Calculated properties

1. SnSb2Te4 (R-3m), +1.2% biaxial strain in the (0001) plane: r²SCAN+rVV10 lowest zone-center optical phonon frequency (negative if imaginary) 32.90 cm⁻¹
2. m-ZrO2, F–Ge complex (F_i–Ge_Zr): r2SCAN (remark: Ge_Zr–F_i can rearrange into a lower defect; F_i can rearrange into a lower defect) binding energy E_b (positive = bound) for (Ge_Zr-F_i) (q = -1) from Ge_Zr (q = 0) + F_i (q = -1) 0.26 eV, binding energy E_b (positive = bound) for (Ge_Zr-F_i) (q = -3) from Ge_Zr (q = -2) + F_i (q = -1) -0.04 eV
3. RbCuPdS5 (P21/m): HSE06 calculated minimum direct energy gap 2.05 eV, bandgap calculated with spin–orbit coupling (SOC) 2.01 eV
4. Ca2BiSbO6 (P21/m): r2SCAN zz component of the Bi electric-field-gradient tensor in its principal axis system -42.4 ×10²¹ V/m², quadrupole asymmetry parameter for bismuth 0.21, modulus of the bismuth nuclear quadrupole coupling e²Qq/h 432 MHz, maximum bismuth nuclear quadrupole resonance (NQR) frequency 71.8 MHz, zz component of the Sb electric-field-gradient tensor in its principal axis system 21.6 ×10²¹ V/m², quadrupole asymmetry parameter for antimony 0.04
5. La4B4Cl5 (C2/m): r2SCAN color coordinate L* 60, a* value -15, b* value 6, C* 16
6. Y4SnSbTe2 (P2/m): r²SCAN+rVV10 unscreened Drude plasma energy 3.51 eV, lowest bare plasma energy over all polarisations 3.46 eV, ħω of the lowest plasmon 15.31 eV, solar absorptivity of the opaque material 62 %, VLT (10 nm film) 40 %, hyperbolic bandwidth 0.00 eV
7. Mn5CrO8 (C2/m): r²SCAN+U band gap pressure coefficient -5.6 meV/GPa, calculated band-gap deformation potential dE_g/d ln V 0.89 eV, calculated direct-gap volume deformation potential a_V 0.83 eV, volume dependence of the magnetic moment, ∂ln m/∂ln V 0.20, hydrostatic bulk modulus 160 GPa
8. RbK3Cd2H8 (P-3m1): r2SCAN energy above the ground-state hull 53 meV per atom, cohesive energy 1.91 eV/atom, crystal density 2.47 g/cc
9. NiTiSnS3 (P21/m): r2SCAN second-order elastic constant C11 27.9 GPa, second-order elastic constant C12 17.0 GPa, second-order elastic constant C13 28.5 GPa, second-order elastic constant C22 128 GPa, second-order elastic constant C23 30.9 GPa, second-order elastic constant C33 79.9 GPa
10. HfZr5 (P-62m): r2SCAN ΔE_f 0.0 eV/atom
11. Sr3Te2S (I4/mmm): r²SCAN+rVV10 per-axis rms displacement of Sr atoms from equilibrium at 298 K 0.111 Å, per-axis rms displacement of Te atoms from equilibrium at 298 K 0.098 Å, per-axis rms displacement of S atoms from equilibrium at 298 K 0.117 Å
12. TiSi2C3 (P3m1): PBEsol on HSE06 bands + SOC (remark: doubtful) isotropically averaged electron mobility μ_e at room temperature 121.4 cm²/(V s), electron mobility perpendicular to the c axis at room temperature 181.4 cm²/(V s), 300 K electron mobility along the crystallographic c-axis 1.501 cm²/(V s)
13. Hg2CdZnSeS3 (P21): HSE06 calculated E_gap 1.1 eV
14. cubic Sc2O3, substitutional Si on the Sc site: r2SCAN trap level E_t − E_v (−1/+1) 4.31 eV
15. NaPdF4 (P21/c): r2SCAN magnetic moment 0.0 μB per atom
16. Ba2Rh (001) surface (P42/mnm), 11.4 Å film: r²SCAN+SOC calculated E_gap 0.0 eV
17. Y3SiN2 (Pmmn): r²SCAN+rVV10 cell volume per atom 17 Å³ per atom
18. C32H28Ag2F2N2O4 (P-1): r²SCAN+rVV10 effective mass of electrons at an angle of 10° to the normal of the (100) plane 2.7 mₑ, electron effective mass along an axis tilted 7 degrees from [111] 4.7 mₑ
19. Ga2AlPAs2 (I-4m2), -0.8% biaxial strain in the (001) plane: HSE06 calculated E_gap 2.1 eV
20. Cr2CoIr (P4/mmm): r2SCAN DOS(E_F) (with SOC) 0.98 per eV per atom, SOC-corrected cohesive energy 4.52 eV/atom
21. Sr2CuO2Br (R-3m), Cu-site vacancy, in the growth that favours it most: r²SCAN with HSE06 band edges charge-state +1 formation energy (E_F at the VB maximum) 2.44 eV, charge-state 0 formation energy (E_F at the VB maximum) 2.35 eV, charge-state -1 formation energy (E_F at the VB maximum) 3.60 eV
22. Ti2GaN(10-11)/Cu2CdSiTe4(001): r²SCAN+rVV10 (remark: this method failed a lab check: work of separation) work of separation per unit area 1.14 J/m2
23. Ca3TiO5 (R-3m): r2SCAN cell volume per atom 15 Å³ per atom
24. Rb2TaBr4Cl2 (C2/m): r²SCAN+rVV10 magnetic moment 0.0 μB per atom